Calculated properties

| Formula | Symmetry | Theory | Result |
|---|---|---|---|
| K2NbI4Br2 | C2/m | r2SCAN+rVV10 | distance to the next valence band of its spin 0.63 eV |
| YCoH4 | Cmcm | r²SCAN | distance to the next valence band of its spin 1.41 eV |
| TlMnSnBr6 | P312 | r2SCAN+U+rVV10 | distance to the next valence band of its spin 0.72 eV |
| Al2VS4 | C2/m | r²SCAN | distance to the next valence band of its spin 0.12 eV |
| Cs2TlCoF6 | Immm | r2SCAN+U | distance to the next valence band of its spin 0.56 eV |
| Li2AgTcCl8 | C2/m | r²SCAN | distance to the next valence band of its spin 0.31 eV |
| C24H22CuN4O8 | P-1 | r2SCAN+rVV10 | distance to the next valence band of its spin 0.37 eV; distance to the valence top of the other spin 0.38 eV |
| Ca2FeAl2Si3O12(OH) | P21/m | r2SCAN+U | distance to the next valence band of its spin 0.13 eV |
| CuNiSbS4 | Imma | r²SCAN | distance to the next valence band of its spin 0.00 eV |
| Ba2TmCu3O6 | P4/mmm | r²SCAN | distance to the next valence band of its spin 0.00 eV |
| HgRhF6 | R-3 | r²SCAN | distance to the next valence band of its spin 0.00 eV |
| Na2MnCl4 | Cmmm | r2SCAN+U+rVV10 | distance to the next valence band of its spin 0.05 eV |
| SrBi2IrO6 | P21/c | r²SCAN | distance to the next valence band of its spin 0.09 eV |
| RbFe(SO4)2 | P-3 | r2SCAN+U | distance to the next valence band of its spin 0.00 eV |
| Rb3La2PuSe6 | C2/m | r2SCAN+rVV10 | distance to the next valence band of its spin 0.10 eV; distance to the valence top of the other spin 1.06 eV |
| SrIrSbO6 | P-31c | r²SCAN | distance to the next valence band of its spin 0.45 eV |
| TlAg2CdCl8 | P2/m | r2SCAN+rVV10 | distance to the next valence band of its spin 0.04 eV |
| K3Bi3NpS8 | R-3m | r2SCAN+rVV10 | distance to the next valence band of its spin 0.19 eV |
| Mg3MnN3 | P63/mmc | r²SCAN | distance to the next valence band of its spin 0.07 eV |
| NaUI6 | C2 | r2SCAN+U | distance to the next valence band of its spin 0.03 eV |
| (H3O)FeMo2O8·2H2O | P1 | r2SCAN+U+rVV10 | distance to the next valence band of its spin 0.23 eV |
| NaRuO3 | R-3 | r²SCAN | distance to the next valence band of its spin 0.04 eV |
| RaMn2O4 | P21/m | r2SCAN+U | distance to the next valence band of its spin 0.28 eV |
| BiCoPaO5 | C2/c | r2SCAN+U | distance to the next valence band of its spin 0.00 eV |
| CsVSe2S | P-1 | r2SCAN+rVV10 | distance to the next valence band of its spin 0.43 eV |
| AlTi2VO6 | P1 | r2SCAN+U | distance to the next valence band of its spin 0.30 eV |
| ordered Rb1.5K0.5OsO4 | P-3m1 | r²SCAN | distance to the next valence band of its spin 0.00 eV |
| C14H9O10S2Yb | P-1 | r2SCAN+rVV10 | distance to the next valence band of its spin 0.01 eV |
| Rb4Ce3SmS8 | R-3m | r2SCAN+rVV10 | distance to the next valence band of its spin 0.00 eV; distance to the valence top of the other spin 0.03 eV |
| Fe4Te3S | P4mm | r2SCAN+rVV10 | distance to the next valence band of its spin 0.33 eV |
| Sr5InSe6 | C2/m | r2SCAN+rVV10 | distance to the next valence band of its spin 1.32 eV |
| PbPuRuO6 | P-31c | r²SCAN | distance to the next valence band of its spin 0.04 eV |